{"formula": "Cu4MnHf", "sg": "No. 216", "xc": "r2SCAN meta-GGA", "site-resolved magnetic moment (Hf) [Bohr magnetons]": -0.11, "site-resolved magnetic moment (Mn) [Bohr magnetons]": 4.07, "site-resolved magnetic moment (Cu) [Bohr magnetons]": 0.03}
{"formula": "TlRbO", "sg": "No. 12", "case": "neutral O monovacancy (V_O), supercell size: 36 atoms", "xc": "RS-DDH", "remark": "doubtful", "calculated max. energy gap near EF [eV]": 1.546}
{"formula": "ZnAuCu", "sg": "No. 107", "xc": "r2SCAN meta-GGA", "unscreened Drude plasma energy [eV]": 9.03, "−Re(ε)/Im(ε) at a wavelength of 633 nm": 3.0, "solar absorptance αs (opaque) [%]": 19, "T_lum (film thickness 10 nm) [%]": 48, "hyperbolic bandwidth [eV]": 0.00, "mean interband ε″ (800–2500 nm)": 14}
{"formula": "Zn3Pd2Ce", "sg": "No. 191", "xc": "r2SCAN meta-GGA", "μ_0M_s [T]": 0.15, "P(EF) [%]": 20}
{"formula": "ScCrPoO6", "sg": "P-31c", "xc": "r2SCAN meta-GGA", "effective mass of holes in the a–b plane [mₑ]": 2.0, "c-axis hole effective mass [mₑ]": 5.9}
{"formula": "AlGa2BN4", "sg": "No. 111", "xc": "DFT (PBEsol)", "calculated E_gap [eV]": 2.9}
{"formula": "PbTlLiCl6", "sg": "No. 163", "xc": "HSE06 hybrid DFT", "calculated E_gap [eV]": 2.8}
{"formula": "ZrEuAs2", "sg": "No. 166", "xc": "r2SCAN meta-GGA", "minimum zirconium–arsenic bond distance d_min [Å]": 2.77, "minimum europium–arsenic bond distance d_min [Å]": 2.98}
{"formula": "RuTlO4Cl", "sg": "No. 12", "xc": "r2SCAN+rVV10", "effective mass of electrons [mₑ]": 4.30}
{"formula": "Zn4MgSc2Ca", "sg": "No. 166", "xc": "r2SCAN meta-GGA", "average Bader charge of Ca [e]": 1.28, "average Bader charge of Sc [e]": 1.38, "average Bader charge of Mg [e]": 1.53, "average Bader charge of Zn [e]": -1.40}
{"formula": "In2AgLa", "sg": "No. 139", "xc": "r2SCAN meta-GGA", "5d-projected local density of states at the Fermi level per eV per lanthanum atom": 0.57, "4f-projected local density of states at the Fermi level per eV per lanthanum atom": 0.10, "4d-projected local density of states at the Fermi level per eV per silver atom": 0.043, "5s-projected local density of states at the Fermi level per eV per indium atom": 0.076, "5p-projected local density of states at the Fermi level per eV per indium atom": 0.38}
{"formula": "IrN3F2", "sg": "No. 43", "xc": "r2SCAN+rVV10", "calculated E_gap [eV]": 1.4}